{"compound": "Hg8Ir8O27", "space_group": "P-4m2", "method": "DFT (r2SCAN)", "net magnetisation [μB per formula unit]": 0.00}
{"compound": "Sc2V2O7", "space_group": "C2/m, No. 12", "method": "DFT (PBEsol)", "total magnetic moment per formula unit [μB]": 2.00}
{"compound": "L12 LuPt3", "space_group": "Pm-3m, No. 221", "method": "r2SCAN+D3", "net magnetic moment [μB per formula unit]": 0.00}
{"compound": "CuMg2O2Cl", "space_group": "R-3m, No. 166", "method": "DFT (r2SCAN)", "magnetic moment [μB/formula unit]": 0.00}
{"compound": "Ba3MnO4", "space_group": "P-42_1c, No. 114", "method": "r2SCAN+U", "net moment per formula unit [μB]": 0.00}
{"compound": "TiPdCu4", "space_group": "F-43m, No. 216", "method": "DFT (r2SCAN)", "total spin moment [μB per formula unit]": 0.00}
{"compound": "Ag3SiTe3", "space_group": "P-3, No. 147", "method": "r2SCAN+rVV10", "magnetic moment [μB per formula unit]": 0.00}
{"compound": "AgBiSe2", "space_group": "P3m1", "method": "r2SCAN+rVV10", "total magnetic moment per formula unit [μB]": 0.00}